Simulation summary

With DFT (r2SCAN), we obtain for Zn2Lu2O5 (space group Pnnm) a volume of the unit cell (18 atoms) of 226.8 Å³.
With r²SCAN+rVV10, we obtain for copper dichloride (CuCl2) (space group C2/c) a cell volume of 243.5 Å³, a number of formula units Z of 4 and a volume per atom of 20.29 Å³.
Calculations on Pd6Ni2W (space group C2/m) with DFT (r2SCAN) yield a cell volume V of 252.7 Å³, a number of atoms in the cell of 18 and a volume per atom of 14.04 Å³.
With DFT (r2SCAN), we obtain for Li4PbO4 (space group Cmcm) a unit cell volume of 391.0 Å³ and a number of atoms in the cell of 36.
With DFT (r2SCAN), we obtain for AuSr2NaO4 (space group P4/mmm) a cell volume V of 118.0 Å³, a number of formula units Z of 1 and a volume per atom of 14.75 Å³.
With DFT-PBE, we obtain for vanadium(III) nitride (VN) (space group P6_3/mmc) a unit cell volume of 34.24 Å³ and a number of formula units Z of 2.
Calculations on K2RbTeH (space group P4/mmm) with PET-MAD-S 1.6 (machine-learned potential) yield a volume of the conventional unit cell (Z = 1) of 158.2 Å³.
Calculations on AuCsSe3 (space group C2/c) with DFT-PBEsol yield a conventional cell volume of 603.8 Å³, a number of formula units Z of 4 and a volume per atom of 30.19 Å³.
Calculations on WYN3 (space group R3c) with DFT-PBEsol yield a cell volume V (hexagonal axes) of 359.2 Å³ and a number of formula units Z of 6.
With DFT (r2SCAN), we obtain for Cu2PtFe (space group I-4m2) a unit cell volume of 102.3 Å³, a number of atoms in the cell of 8 and a volume per atom of 12.79 Å³.
With DFT (r2SCAN), we obtain for InRh2Ca6 (space group Immm) a conventional cell volume (Z = 4) of 1014 Å³.
With DFT (r2SCAN), we obtain for ErCu2Y (space group Fm-3m) a cell volume (Z = 4) of 325.1 Å³.
Calculations on MgAg6Zn (space group P4/mmm) with DFT (r2SCAN) yield a volume of the unit cell of 135.6 Å³ and a number of formula units Z of 1.
Calculations on Au2TbSi2 (space group I4/mmm) with DFT (r2SCAN) yield a conventional cell volume (10 atoms) of 183.7 Å³.
With DFT (r2SCAN), we obtain for NbCuO4 (space group P2_1/c) a volume of the unit cell of 306.0 Å³ and a number of atoms in the cell of 24.
Calculations on Ag5Al3 (space group R3m) with SevenNet-0 (machine-learned potential) yield a cell volume V (hexagonal axes, 24 atoms) of 414.5 Å³ and a volume per atom of 17.27 Å³.